Calculations on orthorhombic BaNiTe$_2$ [Cmcm] with r²SCAN yield a unit cell volume of 524.5 Å³ and a number of formula units Z of 4.
Calculations on Pt3Ir2Al [Cmmm] with HSE06 yield a unit cell volume of 347.6 Å³ and a number of atoms in the cell of 24.
Calculations on hexagonal Pt$_6$Si$_2$Ge [P$\bar{6}$] with PBE yield a unit cell volume (9 atoms) of 136.4 Å³.
Calculations on Hg2CuTi-type Ti$_2$CoSi with SevenNet-l3i5 (machine-learned potential) yield a unit cell volume (16 atoms) of 218.8 Å³.
Calculations on monoclinic Ta$_3$Si$_5$Ge [C2] with LDA yield a volume of the conventional unit cell (Z = 2) of 257.7 Å³ and a volume per atom of 14.31 Å³.
Calculations on hexagonal Na$_2$LiSbO$_4$ [P$\bar{6}$m2] with PBE yield a unit cell volume (8 atoms) of 108.4 Å³.
Calculations on rhombohedral zirconium ditelluride [R$\bar{3}$m] with rev-vdW-DF2 yield a unit cell volume (hexagonal axes, Z = 3) of 279.3 Å³.
Calculations on trigonal Ni$_{10}$SnP$_3$ [P$\bar{3}$m1] with r²SCAN yield a cell volume of 477.5 Å³ and a number of atoms in the cell of 42.
Calculations on Tl3Ba7F23 [P-3] with r²SCAN yield a unit cell volume (Z = 2) of 1135 Å³.
With r2SCAN0, we obtain for tetragonal Ba$_{11}$Sr$_4$ScO$_{16}$ [I4/mmm] a cell volume (64 atoms) of 1228 Å³.
Calculations on tetragonal K$_2$HgSnPo$_4$ [I$\bar{4}$2m] with r2SCAN+rVV10 yield a volume of the unit cell of 573.1 Å³ and a number of atoms in the cell of 16.
With PBEsol, we obtain for orthorhombic MgZn$_2$NiO$_4$ [Cmmm] a volume of the unit cell of 150.8 Å³ and a number of formula units Z of 2.